r2SCAN gives MgO3Si post-perovskite in Cmcm an energy spacing of the two uppermost valence bands of 0.00 eV.
r2SCAN + SOC predicts that AsBiIr in P21/c (remark: The undoped crystal's own electrons and holes change the coefficient by 10 μV/K or more up to 10¹⁸ per cm³ at 300 K, up to 10²⁰ at 600 K and up to 10²⁰ at 900 K, and the second set's often at heavier doping and lower temperature too. Those values hang on the gap, and on giving electrons and holes the same relaxation time. r2SCAN usually makes a gap too narrow. HSE06 gives these bands a gap of 0.35 eV) has an intrinsic Seebeck coefficient along the direction of highest electrical conductivity at 300 K of 182 uV/K, an intrinsic Seebeck coefficient along the direction of highest electrical conductivity at 600 K of 118 uV/K, an intrinsic Seebeck coefficient along the direction of highest electrical conductivity at 900 K of -88 uV/K, an intrinsic thermopower along the second most conductive direction at 300 K of -71 uV/K, an intrinsic thermopower along the second most conductive direction at 600 K of -75 uV/K and an intrinsic thermopower along the second most conductive direction at 900 K of 73 uV/K.
HSE06 predicts that SeZr2 in P-3m1 has a near-Fermi-level density of states (DOS, window half-width ≈ 0.2 eV) of 0.263 states/eV per atom and a mean Fermi velocity ⟨vF⟩ of 3.800 10⁵ m/s.
r2SCAN+U predicts that AgBa4Mo5O20 in I41/a has an E_form of -2.37 eV atom⁻¹.
HSE06 gives Nb2O6Zr in P42/mnm a theoretical band gap of 1.15 eV.
r2SCAN + SOC predicts that ordered CuAlTe0.5Se1.5 in C2 has an intrinsic σ/τ along the most conductive axis at 900 K of 0.0014 ×10¹⁸ per Ω m s, a σ2/τ (undoped, 900 K) of 0.0014 ×10¹⁸ per Ω m s and an electrical conductivity divided by relaxation time (undoped, third-best conducting axis, 900 K) of 0.0014 ×10¹⁸ per Ω m s.
HSE06 predicts that valence-band holes in gamma-O6Sr3W (remark: The holes are so heavy that they may hop rather than move in bands, which the calculation assumes) has a S (900 K, doping 1e+18 cm⁻³) of 838 uV/K, a S (900 K, doping 1e+19 cm⁻³) of 640 uV/K, a S (900 K, doping 1e+20 cm⁻³) of 442 uV/K and a S (900 K, doping 1e+21 cm⁻³) of 248 uV/K.
r2SCAN shifted to the HSE06 gap gives ScIn3S6 in R3 a theoretical offset of the absorption onset above the band gap of 0.16 eV, a direct absorption onset at α = 10 μm⁻¹ of 2.88 eV, an α at 589 nm (direct transitions only) of 0.00 per μm and a limiting efficiency of a 0.5-micrometre-thick solar cell based on the direct absorption spectrum of 11.9 %.
r2SCAN+rVV10 gives Cu15Si4(110) on RuSi(110) a shortest nearest-neighbour distance across the interface of 2.21 angstrom and an interfacial dipole energy of -0.75 eV.
r2SCAN predicts that a (010)-oriented surface of Mo3NbW2 in Cmmm (film 9.5 angstroms in thickness) has an average nearest-neighbor distance ⟨dNN⟩ of 2.658 angstrom, a distance between the top and bottom atomic planes of the slab of 7.705 angstrom and a closest atom–atom distance of 2.619 angstrom.
r2SCAN+rVV10 predicts that GeIn4Sb2Te in I-42m has an effective mass of electrons in the (001) plane of 0.019 mₑ and a c-axis electron effective mass of 0.022 mₑ.
r2SCAN gives Cu6SiO8 in F-43m a maximum site-projected spin moment of 0.569 μB.
r2SCAN+U gives NaMnAsO4 in Pnma an energy above the convex hull of 0.0 meV per atom and a density of 4.03 g/cc.
r2SCAN+U predicts that F7O5V4 in P1 has an energy above the convex hull of 14 meV per atom and a density of 3.47 g/cc.
r2SCAN+rVV10 with HSE06 band edges gives cubic La2O3(110) deposited on AlInP2(112) [zincblende (110)] a valence band offset Ev(La2O3) − Ev(AlInP2) of -2.24 eV and a conduction band offset Ec(La2O3) − Ec(AlInP2) of 0.49 eV.
r2SCAN gives NaMgAlAs2 in P2/m a bulk modulus of 41 GPa.